First-principles data

orthorhombic SrCu3InS4 (Ama2, orthorhombic) by r²SCAN => cell volume V (Z = 4) 727.8 Å³, volume per atom 20.22 Å³
rhombohedral GaAlNP (R3m, rhombohedral) by LDA => unit-cell volume (hexagonal axes, 12 atoms) 181.1 Å³, volume per atom 15.09 Å³
cubic BaH2 (Fm-3m, cubic) by r²SCAN => unit cell volume (Z = 4) 253.3 Å³, volume per atom 21.11 Å³
orthorhombic Y2Se2S (Immm, orthorhombic) by r²SCAN => volume of the conventional unit cell 279.4 Å³, number of formula units Z 2, volume per atom 27.94 Å³